Computed values

compound	symmetry	system	functional	surface energy [J/m2]
Tb3InS6	Pnnm	(100) surface, ending in S over half a plane of Tb, TbS and 2 S	r²SCAN	0.58
TaTi₂Cu₃O₈(001) slab	P2/m, No. 10	-	r²SCAN	0.67
AlIn₃LiAs₃Se₂(101) slab	Imm2, No. 44	-	r²SCAN+rVV10	0.70
In₄Mg₃(107) slab	I4/mmm, No. 139	-	r²SCAN+rVV10	0.61
C15 Al₂Sc(110) slab	Fd-3m, No. 227	terminated by half a layer of Al over ScAl	r²SCAN	1.51
Sn₂MnSr₃O₉(10-12) slab	P-3m1, No. 164	terminated by half a layer of O over Sr₃MnSn₂O₃	r²SCAN+U	1.38
NaGaH₄ (sodium tetrahydridogallate)	Cmcm, No. 63	(001) facet	r²SCAN	0.13
AlMo₂W(010) slab	Ama2, No. 40	terminated by half a layer of Al over WMo	r²SCAN	3.07
BeCdSi2As4	I-4	(100) surface, ending in 2 As over BeCdSi2	r²SCAN	0.70
Ta14AuS2	R-3	(0001) surface, ending in Ta3S over Ta	r²SCAN	2.50
Au₄HfMg(101) slab	C2/m, No. 12	-	r²SCAN	1.45
LaNbO₄ (lanthanum orthoniobate)	Cmc2₁, No. 36	(100) facet	r²SCAN	1.03